Calculations on Sc2Pt3Cu2 (C2/m) with r²SCAN yield an ε1 at 633 nm of -6.3 and an ε″(633 nm) of 19.

With r²SCAN, we obtain for intermetallic BaPd2Zn (#166) an ε1 at 633 nm of -1.2 and an ε″(633 nm) of 8.7.

With r²SCAN, we obtain for AcCu2GeSi (#107) an ε1 at 633 nm of 3.6 and an ε″(633 nm) of 15.

Calculations on Sr2Pt3AuSn4 (P-4m2) with r²SCAN yield an ε1 at 633 nm of -9.9 and an ε″(633 nm) of 17.

Calculations on intermetallic La2Au2In3 (#12) with r²SCAN yield an ε1 at 633 nm of -5.9 and an ε″(633 nm) of 19.

Calculations on intermetallic MnCoPtGa (#216) with r²SCAN yield an ε1 at 633 nm of 11 and an ε″(633 nm) of 11.

With r²SCAN, we obtain for intermetallic CaLa3Ru (#47) an ε1 at 633 nm of -1.9 and an ε″(633 nm) of 16.

Calculations on intermetallic HfPd9Ag2 (#123) with r²SCAN yield an ε1 at 633 nm of -5.8 and an ε″(633 nm) of 20.

With r²SCAN, we obtain for lanthanum rhodium silicide (La2RhSi3) (#191) an ε1 at 633 nm of 3.9 and an ε″(633 nm) of 18.

With r²SCAN, we obtain for sodium lanthanum cobalt phosphide (NaLaCo4P4) (#123) an ε1 at 633 nm of 1.7 and an ε″(633 nm) of 15.

With r²SCAN, we obtain for intermetallic FeCu5Ga2 (#123) an ε1 at 633 nm of -12 and an ε″(633 nm) of 17.

With r²SCAN, we obtain for CrB-type SiYb (#63) an ε1 at 633 nm of 5.3 and an ε″(633 nm) of 9.2.